DFT results

[PBEsol] BeCu₂GeS₄ (Aem2) (remark: doubtful: it relaxed to a cell whose proportions differ from the given one's by over 8%): conventional cell volume = 540.5 Å³, number of atoms in the cell = 32
[r²SCAN] YPd₁₅In₄ (P4/mmm): conventional cell volume = 324.6 Å³, number of formula units Z = 1
[r2SCAN+rVV10] Cs₂TiTe₃ (C2/m): conventional cell volume = 1081 Å³, number of atoms in the cell = 24
[r²SCAN] TiZn₂In (P4/mmm): conventional cell volume = 65.88 Å³, number of formula units Z = 1
[PBEsol] Tb2CuInC (P4/mmm): conventional cell volume = 94.31 Å³, number of atoms in the cell = 5
[PBEsol] Ag₂CuSbO₄ (P1): conventional cell volume (8 atoms) = 113.3 Å³
[AM05] KTl₂NbSe₄ (I4̄2m): conventional cell volume = 503.1 Å³, number of formula units Z = 2
[r2SCAN+rVV10] IrNiSn₄ (P4/mmm): conventional cell volume (6 atoms) = 122.9 Å³
[r²SCAN] BaGa₂MoS₆ (P2₁): conventional cell volume = 2014 Å³, number of formula units Z = 8
[PBEsol] LaPdIn₂Si (Imm2): conventional cell volume = 215.1 Å³, number of atoms in the cell = 10
[N12] Zn₃Ag (Cmmm): conventional cell volume = 120.5 Å³, number of atoms in the cell = 8
[PBEsol] 15R-zinc sulfide: conventional cell volume (hexagonal axes, Z = 15) = 575.6 Å³